{"formula": "CoNiPt₂", "sg": "No. 187", "xc": "r2SCAN", "remark": "doubtful: two programs disagree under PBEsol", "magnetic moment per atom [Bohr magnetons per atom]": 0.88}
{"formula": "VCrInC", "sg": "P-3m1", "xc": "r2SCAN", "magnetic moment per atom [Bohr magnetons per atom]": 0.00}
{"formula": "HfTaIr₆B₈", "sg": "No. 174", "xc": "r2SCAN", "magnetic moment per atom [Bohr magnetons per atom]": 0.00}
{"formula": "AlCoCuNi", "sg": "No. 47", "xc": "MS-PBEl", "magnetic moment per atom [Bohr magnetons per atom]": 0.26}
{"formula": "Ge₇S₁₂F₄", "sg": "No. 81", "xc": "r2SCAN+rVV10", "magnetic moment per atom [Bohr magnetons per atom]": 0.00}
{"formula": "Mn₃SnC", "sg": "No. 221", "xc": "r2SCAN", "magnetic moment per atom [Bohr magnetons per atom]": 0.00, "expt.": "saturation moment per atom 0.42 μB (perovskite, ferromagnetic, per Mn atom)"}
{"formula": "NaLa₂Ta₃O₁₁", "sg": "No. 201", "xc": "r2SCAN", "magnetic moment per atom [Bohr magnetons per atom]": 0.00}
{"formula": "Nb₈Mn₁₂Be₃Zn", "sg": "No. 10", "xc": "PBEsol", "magnetic moment per atom [Bohr magnetons per atom]": 0.00}